First-principles data

| formula | symmetry | system | method | remark | result |
|---|---|---|---|---|---|
| CaHoV2O6 | Pc | (012) surface | r2SCAN meta-GGA | - | surface energy per unit area 1.5 J/m^2 |
| La<sub>2</sub>MgSn<sub>2</sub> | #127 | - | r2SCAN meta-GGA | - | free-carrier plasma frequency 2.20 eV; root-mean-square Fermi velocity 3.59 ×10⁵ m/s; electrical resistivity times electron MFP 38.3 ×10⁻¹⁶ Ω m²; lowest free-carrier plasma energy 2.08 eV; ħω_p (max) 2.41 eV; electrical resistivity times electron mean free path (ρ·λ) for transport along the best axis 33.4 ×10⁻¹⁶ Ω m² |
| HfPd<sub>7</sub>Ga<sub>2</sub> | #139 | - | r2SCAN meta-GGA | - | 400–700 nm absorption cross section per volume of a sphere in water in the small-particle limit 13 μm²/μm³; 700–1350 nm absorption cross section per volume of a sphere in water in the small-particle limit 3.3 μm²/μm³ |
| Sr<sub>3</sub>Sn<sub>2</sub>O<sub>7</sub> | #63 | oxygen-site vacancy (V<sub>O</sub>), site 4c at 0 0.68 0.25, in the growth that favours it most | r²SCAN with HSE06 band edges | further charges may be stable; The perfect crystal gains by a distortion that a defect or a carrier set off in another calculation, so it is probably unstable at 0 K, and these numbers are for the undistorted form | formation energy in the +2 charge state with the Fermi level at the valence band maximum -4.30 eV; formation energy in the +1 charge state with the Fermi level at the valence band maximum -1.34 eV; formation energy in the 0 charge state with the Fermi level at the valence band maximum 1.49 eV |
| RhGeTe<sub>3</sub> | #148 | germanium-site vacancy (V<sub>Ge</sub>), in the growth that favours it most | r²SCAN+rVV10 with HSE06 band edges | further charges may be stable | defect formation energy E^f for a mid-gap Fermi level 0.61 eV |
| K<sub>3</sub>Na<sub>3</sub>VBr<sub>8</sub> | #166 | - | r²SCAN + SOC | - | μ<sub>orb</sub> of V (spins ∥ c) -0.009 μB; V orbital magnetic moment (spin quantization axis along a) -0.009 μB |
| LaYGa2O6 | Pmn21 | - | r²SCAN+rVV10 | - | E<sub>f</sub> -3.0 eV atom⁻¹ |
| trigonal LiNbO<sub>3</sub> | - | niobium-site cobalt (Co<sub>Nb</sub>) | r²SCAN with HSE06 band edges | further charges may be stable | ZPL of the conduction-band-to-defect transition (initial charge state -1) 2.81 eV; lattice reorganization energy λ (e⁻ capture, initial q = -1) 0.77 eV; mean phonon energy ħω for electron capture at q = -1 82 meV; lower bound on the Huang–Rhys factor S for electron capture in charge state -1 9.4; classical energy barrier to non-radiative electron capture by the defect in charge state -1 1.33 eV; free-to-bound emission peak (radiative electron capture, initial q = -1) 2.03 eV |